Computed values

We ran DFT (r2SCAN) on Ag₂Mg₁₅La₂ in R-3m and found that its real part of the dielectric constant at a wavelength of 633 nm is -14 and its imaginary relative permittivity (2nk) at 633 nm is 18.
When the (10-11) surface of YSi2 in P6/mmm (ending in Si over Y) is calculated with DFT (r2SCAN), the directionally averaged tensile surface stress is 2.7 N/m.